When Y3N (R-3c) is calculated with DFT (r2SCAN), the phonon resistivity ρph perpendicular to c at room temperature is 131.5 micro-ohm cm, the phonon-limited resistivity along the c axis at room temperature is 50.36 micro-ohm cm, the total EPC strength λ is 0.536 and the electron mean free path at room temperature is 2.287 nm. We ran DFT (r2SCAN) on Ti2ZnAl (I4/mmm) and found that its phonon resistivity ρph perpendicular to c at room temperature is 20.45 micro-ohm cm, its phonon-limited resistivity along the c axis at room temperature is 40.06 micro-ohm cm, its total EPC strength λ is 0.378 and its electron mean free path at room temperature is 4.704 nm.